{"compound": "CsTlF2", "space_group": "C2/m", "method": "HSE06", "cell volume V [Å³]": 422.1, "number of atoms in the cell": 16, "volume per atom [Å³]": 26.38}
{"compound": "Ti6O11", "space_group": "C2/m", "method": "r2SCAN", "volume of the unit cell (34 atoms) [Å³]": 404.6}
{"compound": "Cs2PbCl3I", "space_group": "I4mm", "method": "PET-OMAD-S (machine-learned potential)", "cell volume V (14 atoms) [Å³]": 571.0}
{"compound": "BaRhGeH", "space_group": "P4/nmm", "method": "r2SCAN", "cell volume (8 atoms) [Å³]": 166.4}